{"compound": "Hf3Ru/a-HfO2 interface", "method": "DFT-r2SCAN", "remark": "a learned potential made the glass", "Φm of the separated electrode [eV]": 3.509, "work of separation with slabs frozen at the interface geometry [J/m^2]": 3.561}
{"compound": "LiPb2SbSe4", "space_group": "Imma", "method": "r2SCAN+rVV10", "number of 6s electrons per lead atom in filled states": 1.9, "lead 6s band centre (filled states only, Fermi level at zero) [eV]": -7.68, "number of 6p electrons per lead atom in filled states": 1.6, "number of 5s electrons per antimony atom in filled states": 1.9, "antimony 5s band centre (filled states only, Fermi level at zero) [eV]": -8.84, "number of 5p electrons per antimony atom in filled states": 2.4}
{"compound": "ZrAuAl", "space_group": "F-43m", "method": "WC", "theoretical energy gap [eV]": 0.46}
{"compound": "Zn3P2S8", "space_group": "P-4n2", "system": "positive charge carriers (holes)", "method": "HSE06 + spin-orbit coupling", "thermoelectric power at 300 K and a carrier density of 1e+18 cm⁻³ [uV/K]": 508, "thermoelectric power at 300 K and a carrier density of 1e+19 cm⁻³ [uV/K]": 313, "thermoelectric power at 300 K and a carrier density of 1e+20 cm⁻³ [uV/K]": 142, "thermoelectric power at 300 K and a carrier density of 1e+21 cm⁻³ [uV/K]": 60}
{"compound": "Sc6Bi2Sb3Te", "space_group": "C2/m", "method": "r2SCAN+rVV10", "volume-normalized absorption cross section of a small nanosphere in water (400–700 nm) [μm²/μm³]": 12, "volume-normalized absorption cross section of a small nanosphere in water (700–1350 nm) [μm²/μm³]": 5.1}
{"compound": "Fm-3m Ir(111) on Cmcm Al2TiO5(010)", "method": "r2SCAN+rVV10", "minimum interfacial distance [Å]": 2.03, "dipole-induced potential shift at the interface [eV]": 0.07}
{"compound": "(311) RbAgNiF6 surface", "space_group": "F-43m", "method": "r2SCAN+U", "remark": "may be polar", "surface energy per unit area [J/m^2]": 0.60}
{"compound": "Dy3Si3O10F", "space_group": "P2_1/c", "method": "DFT-r2SCAN", "effective hole mass parallel to b [m_0]": 3.1, "hole effective mass at 9° from [10−1] [m_0]": 21}
{"compound": "ZnIn2Se4", "space_group": "I-4", "system": "positive charge carriers (holes)", "method": "r2SCAN + spin-orbit coupling", "maximum power factor per unit relaxation time (PF/τ) at 300 K [×10¹⁰ W/(m K² s)]": 8.3, "maximum power factor per unit relaxation time (PF/τ) at 600 K [×10¹⁰ W/(m K² s)]": 29, "maximum power factor per unit relaxation time (PF/τ) at 900 K [×10¹⁰ W/(m K² s)]": 52}
{"compound": "hexagonal WC", "system": "Au as a dilute alloying solute", "method": "DFT-r2SCAN", "remark": "it replaces W", "solution energy at the solubility limit [eV]": 5.27, "misfit volume ΔV [Å³ per solute atom]": 3.1}
{"compound": "Cu2HgS", "space_group": "I-42d", "method": "DFT-r2SCAN", "E_f [eV per atom]": -0.09}
{"compound": "LaPd4CuSn2", "space_group": "R-3m", "method": "DFT-r2SCAN", "absolute value of eQV_zz/h at the copper nucleus [MHz]": 0.365, "maximum copper nuclear quadrupole resonance (NQR) frequency [MHz]": 0.182, "EFG Vzz (Sn) [×10²¹ V/m²]": 5.65, "electric field gradient asymmetry η at the tin nucleus": 0.00}
{"compound": "Mg3Hg3Se5Te", "space_group": "P3m1", "method": "DFT-PBEsol", "E_f [eV per atom]": -0.67}
{"compound": "non-crystalline BN:H (61 at.% B, 16 at.% N and 23 at.% H, ρ = 2.078 g/cm³)", "method": "r2SCAN+rVV10", "remark": "a learned potential made the glass", "Cahill-Pohl lower limit to the thermal conductivity at 300 K [W/mK]": 1.9, "high-temperature k_min from the Cahill model [W/mK]": 3.6, "longitudinal sound speed cL [km s⁻¹]": 11.0, "transverse speed of sound [km s⁻¹]": 6.49}
{"compound": "Pu6VO12", "space_group": "P-1", "method": "r2SCAN+U", "number of 2p electrons per oxygen atom in filled states": 4.7, "oxygen 2p band centre (filled states only, Fermi level at zero) [eV]": -4.44}
{"compound": "C19H14Cl2N2O", "space_group": "P-1", "method": "r2SCAN+rVV10", "NN H–N separation [Å]": 1.01, "NN H–O separation [Å]": 1.06, "NN C–H separation [Å]": 1.08, "NN C–N separation [Å]": 1.31, "NN C–O separation [Å]": 1.33, "minimum C–C interatomic distance [Å]": 1.38}
{"compound": "Mg3HfIr4", "space_group": "P4/mmm", "method": "DFT-r2SCAN", "450 nm reflectance [%]": 51, "550 nm reflectance [%]": 61, "633 nm reflectance [%]": 57, "650 nm reflectance [%]": 56}
{"compound": "BaBi2O4", "space_group": "C2/m", "system": "La_Ba defect", "method": "DFT-HSE06", "remark": "further charges may be stable", "(+/0) defect level above the top of the valence band [eV]": 3.69, "(+/0) defect level below the bottom of the conduction band [eV]": 0.03}
{"compound": "ordered Hg0.5Cd0.5Te", "space_group": "Pmn2_1", "system": "positive charge carriers (holes)", "method": "r2SCAN + spin-orbit coupling", "remark": "The undoped crystal's own electrons and holes change the coefficient by 10 μV/K or more up to 10¹⁸ per cm³ at 300 K, up to 10¹⁹ at 600 K and up to 10²⁰ at 900 K, and the second set's often at heavier doping and lower temperature too. Those values, of which some even have their sign reversed, hang on the gap, and on giving electrons and holes the same relaxation time. r2SCAN usually makes a gap too narrow. HSE06 gives these bands a gap of 0.45 eV", "thermoelectric power at 900 K and a carrier density of 1e+18 cm⁻³ [uV/K]": -89, "thermoelectric power at 900 K and a carrier density of 1e+19 cm⁻³ [uV/K]": 60, "thermoelectric power at 900 K and a carrier density of 1e+20 cm⁻³ [uV/K]": 211, "thermoelectric power at 900 K and a carrier density of 1e+21 cm⁻³ [uV/K]": 77}
{"compound": "KCeCu2P2", "space_group": "P-3m1", "method": "DFT-r2SCAN", "number of 3p electrons per potassium atom in filled states": 6.0, "potassium 3p band centre (filled states only, Fermi level at zero) [eV]": -14.95, "number of 5d electrons per cerium atom in filled states": 2.2, "number of 4f electrons per cerium atom in filled states": 1.1, "cerium 4f band centre (filled states only, Fermi level at zero) [eV]": -0.40, "number of 3d electrons per copper atom in filled states": 9.7}
{"compound": "ZnIn2SiN4", "space_group": "I-42m", "method": "DFT-r2SCAN", "rigidity modulus [GPa]": 79, "modulus of elasticity [GPa]": 206}
{"compound": "johannsenite (CaMnSi2O6)", "method": "r2SCAN+U", "αV/3 at 300 K [ppm/°C]": 8.7, "mean coefficient of linear thermal expansion from 300 to 1000 K [ppm/°C]": 10.0, "mean linear CTE at 300 K (full QHA) [ppm/°C]": 9.2, "Grüneisen parameter γ at 300 K": 1.03, "thermal pressure coefficient at 300 K [MPa/K]": 2.5, "zero-point volume expansion [% of volume]": 0.76}
{"compound": "Mg2HfTiN4", "space_group": "P-1", "system": "P-1 order", "method": "PET-OMAD-S (machine-learned potential)", "G_Hill [GPa]": 143.1, "Young's modulus (Voigt–Reuss–Hill average) [GPa]": 345.2, "highest zone-center phonon frequency of the computed cell [cm^-1]": 699.6, "Voigt-Reuss-Hill Poisson ratio ν_VRH": 0.206, "longitudinal wave speed cL in a polycrystal [km s⁻¹]": 7.652, "vt (polycrystal) [km s⁻¹]": 4.656}
{"compound": "HgS", "space_group": "Fddd", "method": "r2SCAN + spin-orbit coupling", "SOC-induced valence-band spin splitting [meV]": 0.00, "valence-band spin-splitting constant [eV Å]": 0.00, "spin-splitting energy ΔE (CB) [meV]": 0.00, "spin-splitting coefficient αCB [eV Å]": 0.00}